[DFT-r2SCAN] Sr2AgBiO6 in P21/c: elastic constant (C44) = 44.6 GPa, elastic constant (C55) = 43.0 GPa, elastic constant (C66) = 63.5 GPa, elastic constant (C15) = 29.9 GPa, elastic constant (C25) = 17.7 GPa, elastic constant (C35) = -9.4 GPa
[DFT-r2SCAN] YCuSc4S8 in R3m: static dielectric constant = 14.4
[MACE-MPA-0 (machine-learned potential)] TiAu2 in I4/mmm, +2.4% biaxial strain in the (100) plane, other dimensions held: lowest optical phonon at the zone centre (negative if imaginary) = 96.64 cm⁻¹
[DFT-r2SCAN] Pd8ZnIn2 in C2/m: unscreened plasma energy of free electrons = 4.81 eV, least unscreened plasma energy over polarisations = 4.25 eV, plasmonic quality −ε1/ε2 at 633 nm = 0.41, sunlight absorbed by an opaque piece = 35 %, daylight through a 10 nm film = 27 %, width of hyperbolic range = 0.00 eV
[DFT-HSE06] moissanite-6H (SiC), B_Si defect, on the 2b lattice site, (x, y, z) = (1/3, 2/3, 0.17) (remark: further charges may be stable): emission width at 300 K (electron capture at charge 0) = 0.69 eV
[DFT-r2SCAN] Rb2Ni3S4 in Fmmm: rms displacement along one axis at 298 K (Rb) = 0.148 Å, rms displacement along one axis at 298 K (Ni) = 0.112 Å, rms displacement along one axis at 298 K (S) = 0.119 Å
[DFT-PBEsol] La2PdNiCu in P21/m, (010) surface, thickness t = 4.1 Å: work function = 2.79 eV
[DFT-PBEsol] MgCdZn2S4 in I-42m: elastic constant C33 = 92.30 GPa, elastic constant C44 = 33.13 GPa, highest zone-centre vibration of the computed cell = 369.0 cm⁻¹, Poisson's ratio (Hill average) = 0.341, longitudinal speed of sound in a polycrystal = 5.103 km/s, transverse speed of sound in a polycrystal = 2.507 km/s
[DFT-r2SCAN] NaVS2 in C2/m: formation energy = -1.33 eV/atom
[DFT-r2SCAN] LiPtIn4 in I4/mcm: density = 8.67 g/cm³, energy above competing phases = 22 meV/atom, cohesive energy = 3.23 eV/atom, states at Fermi level = 0.35 per eV per atom
[r2SCAN+rVV10 with HSE06 band edges] Mg2CdSe3 in Cc, Li_Cd defect (remark: further charges may be stable): zero phonon line (electron capture at charge 0) = 2.09 eV, relaxation energy (electron capture at charge 0) = 0.71 eV, mean phonon energy (electron capture at charge 0) = 26 meV, lower bound on the Huang Rhys factor (electron capture at charge 0) = 26.8, classical barrier to nonradiative capture (electron capture at charge 0) = 0.68 eV, emission peak if radiative (electron capture at charge 0) = 1.38 eV
[DFT-r2SCAN] Ti4TaMn5 in P4/mmm: interband ε2 (0.5 eV) = 60, interband ε2 (0.75 eV) = 44, interband ε2 (1 eV) = 34, interband ε2 (1.25 eV) = 27, interband ε2 (1.5 eV) = 22, interband ε2 (2 eV) = 20
[r2SCAN+rVV10] Sr(XeF2)3(PF6)2 in C2/m: formation energy = -2.26 eV/atom
[DFT-PBEsol] CdSnPAs in I212121, under biaxial strain of +2% in the (100) plane, other dimensions fixed (remark: without LO-TO splitting): highest zone-center phonon = 300 cm-1
[DFT-r2SCAN] MnCr2Se2S2 in F-43m, calculated at 300 K: frequency below which heat is carried in 100 nm grains (50%) = 62 cm-1, frequency below which heat is carried in 100 nm grains (90%) = 145 cm-1
[HSE06 + spin-orbit coupling] TlCu2TaS4 in Ama2, holes: Seebeck coefficient at 900 K (doping 1e+18 per cm³) = 768 μV/K, Seebeck coefficient at 900 K (doping 1e+19 per cm³) = 569 μV/K, Seebeck coefficient at 900 K (doping 1e+20 per cm³) = 372 μV/K, Seebeck coefficient at 900 K (doping 1e+21 per cm³) = 180 μV/K